Compound, Symmetry, Theory, Calculated energy band gap [eV]
CuCrTiS4, Imma, DFT-HSE06, 0.27
AgAl, R-3m, DFT-r2SCAN, 0.00